Simulation summary

Within r2SCAN+rVV10 with HSE06 band edges, Tl(10-10) on a HfSiO4(100) substrate (remark: this method failed a lab check: a barrier's change between two metals on one substrate) is found to have an n-type barrier height of 2.30 eV and a p-type barrier height of 4.99 eV.
MoP(0001) on a ZnO(0001)A substrate was studied in r2SCAN+rVV10 with HSE06 band edges (remark: this method failed a lab check: a barrier's change between two metals on one substrate), where its n-type barrier height equals -0.0728 eV and its p-type barrier height equals 2.59 eV.
RhSi on BAs(001) was studied in r2SCAN with HSE06 band edges (remark: this method failed a lab check: a barrier's change between two contacts on one III–V crystal; this method failed a lab check: a barrier's change between two nitrides or other such compounds on Si or Ge), where its n-type barrier height equals 1.45 eV and its p-type barrier height equals 0.310 eV.
Within r2SCAN+rVV10 with HSE06 band edges, Cd(0001) in contact with rhombohedral perovskite-structured LaAlO3(10−14) is found to have an n-type barrier height of 1.04 eV.
Si(110) with an YGe overlayer was studied in r2SCAN with HSE06 band edges, where its n-type barrier height equals 0.24 eV and its p-type barrier height equals 0.88 eV.
AlAs(110) with a Ga overlayer was studied in r2SCAN with HSE06 band edges (remark: this method failed a lab check: a barrier's change between two contacts on one III–V crystal; this method failed a lab check: a barrier's change between two nitrides or other such compounds on Si or Ge), where its n-type barrier height equals 1.02 eV and its p-type barrier height equals 0.977 eV.
Within r2SCAN+rVV10 with HSE06 band edges, cubic La(100) on a SrZnF4(001) substrate (remark: this method failed a lab check: a barrier's change between two metals on one substrate) is found to have an n-type barrier height of 1.38 eV and a p-type barrier height of 6.27 eV.